Task: estimate the DFT (PBEsol) result for YAl2Si2 (P-3m1).
Answer: cell volume 98.09 Å³ and number of formula units Z 1

Task: estimate the DFT (PBEsol) result for Ca1 Cd2 Hg2 S5 (No. 44).
Answer: conventional cell volume (20 atoms) 519.4 Å³

Task: estimate the DFT (r2SCAN) result for C3 V4 (No. 65).
Answer: conventional cell volume 138.0 Å³, number of atoms in the cell 14 and volume per atom 9.860 Å³

Q: What does PET-MAD-S 1.6 (machine-learned potential) give for Mo1 N3 W2 (No. 190)?
A: The volume of the conventional unit cell is 121.1 Å³ and the number of atoms in the cell is 12.

Task: estimate the HSE12s+SOC result for Ba1 Li1 Si1 (No. 194) (remark: doubtful: it relaxed to a cell whose proportions differ from the given one's by over 8%).
Answer: unit cell volume 171.3 Å³ and number of formula units Z 2

Task: estimate the DFT (LDA) result for HfPt2S2Se4 (Cm).
Answer: unit-cell volume (Z = 2) 366.1 Å³

Q: What does r2SCAN+D3 give for As1 Br3 Ca1 Si1 (No. 156)?
A: The unit-cell volume is 171.6 Å³ and the number of atoms in the cell is 6.

Q: What does DFT (PBEsol) give for Al1 La1 Sn1 (No. 187)?
A: The unit-cell volume is 77.14 Å³ and the number of atoms in the cell is 3.

Task: estimate the r2SCAN+rVV10 result for Tl3Br7F (Cm).
Answer: volume of the unit cell 675.6 Å³, number of formula units Z 2 and volume per atom 30.71 Å³

Q: What does DFT (PBEsol) give for Mn1 Ni6 Pt1 (No. 123)?
A: The volume of the unit cell is 89.92 Å³ and the number of atoms in the cell is 8.

Task: estimate the optB88-vdW result for ScMgAl (Imma).
Answer: unit cell volume (12 atoms) 242.9 Å³

Q: What does SCAN give for Mo1 Ti2 Zr1 (No. 123)?
A: The volume of the conventional unit cell (Z = 1) is 71.91 Å³.